Simulation summary

Within r²SCAN+U+rVV10, Rb3Cr2Cl7 (I4/mmm) is found to have an energy above hull of 9 meV/atom, a states at Fermi level of 0.15 per eV per atom, an unenhanced Sommerfeld coefficient of 4.3 mJ/(mol K²) and a density of 3.20 g/cm³. Within r²SCAN, Rh2VGe (Pmmn) is found to have an energy above hull of 57 meV/atom, a cohesive energy of 5.34 eV/atom, a states at Fermi level of 0.66 per eV per atom, an unenhanced Sommerfeld coefficient of 6.16 mJ/(mol K²) and a density of 9.98 g/cm³. Within r²SCAN, IrAu2Zn3 (Cmmm) is found to have an energy above hull of 12 meV/atom, a cohesive energy of 3.30 eV/atom, a states at Fermi level of 0.24 per eV per atom, an unenhanced Sommerfeld coefficient of 3.42 mJ/(mol K²), a density of 14.51 g/cm³ and a formation energy with spin-orbit coupling of -0.233 eV/atom. Sc3V3Ru10B4 (Amm2) was studied in r²SCAN, where its energy above hull equals 0.0 meV/atom, its cohesive energy equals 6.27 eV/atom, its states at Fermi level equals 0.64 per eV per atom, its unenhanced Sommerfeld coefficient equals 30.0 mJ/(mol K²) and its density equals 8.73 g/cm³.